DFT results

MnPd (Pm-3m) by BLYP (remark: in its own antiferromagnetic order) => net magnetization 0.00 Bohr magnetons per atom
La2Pt4Sn3Ge (P-4m2, No. 115) by DFT (r2SCAN) => ρλ along the worst axis 44.2 ×10⁻¹⁶ Ω m²
GaTeF (Pnnm, No. 58) by r2SCAN+rVV10 => CBM effective mass 0.42 mₑ
Ra2YMoO6 (Fm-3m, No. 225) by DFT (r2SCAN) => heat of formation -3.00 eV per atom